Calculated properties

According to DFT-r2SCAN, Ti2Ta5 (I4/mmm) has a largest atomic moment of 0.85 μB, a magnetisation of 0.00 T, a size of the spin polarisation at Fermi level of 0.00 % and a lead of parallel spins over the best other order of -24 meV per magnetic atom.